With VASP (PBE), we obtain for TiN on 2.1 nm HfO2 and 0.7 nm SiO2, oxygen plane with 3 vacant, contact plane with 4 vacant, second plane with 4 C a Vth of 0.601 V, a log10 of the gate leakage J_leak of -7.07 A/cm², a channel sheet density Ns of 1.32 10¹²/cm² and an effective WF of 4.81 eV.
With drift-diffusion with the PBEsol/HSE06 barrier, we obtain for TaC on 2.5 nm HfO2 and 0.5 nm SiO2, oxygen plane with 3 C a Vth of 0.388 V and a channel sheet density Ns of 4.81 10¹²/cm².
With our DFT code (r2SCAN), we obtain for TiC/HfO₂ (2.1 nm)/SiO₂ (0.5 nm) gate stack with 3 vacancies in the oxygen plane, 4 vacancies in the contact plane and 3 N in the second plane a Vth of 0.248 V, a log10 of the gate leakage J_leak of -3.82 A/cm² and an effective WF of 4.45 eV.
Calculations on the ZrN electrode on 2.3-nm-thick HfO₂ and 0.7-nm-thick SiO₂ with 1 titanium atom(s) in the capping plane, 3 oxygen-plane and 4 contact-plane sites unoccupied, and 3 oxygen atom(s) in the second plane with our DFT code (LDA) yield a Vth of -0.184 V, a log10 of the gate leakage J_leak of -3.84 A/cm², an effective WF of 4.03 eV and a separation work of 6.66 J m⁻².